With HSE06, we obtain for CoFe3MnNi3 (I4mm) (remark: doubtful: it includes the strain energy of another functional's geometry) a ΔE_mix vs. P4mm Mn2Fe3Ni3 and P4mm Co2Fe3Ni3 of 10.86 meV/atom.